First-principles data

Task: estimate the r2SCAN+rVV10 result for Pnma Ni3B(010) on F-43m AlP(110).
Answer: shortest nearest-neighbor distance across the interface 2.11 angstrom and dipole-induced potential shift at the interface 0.113 eV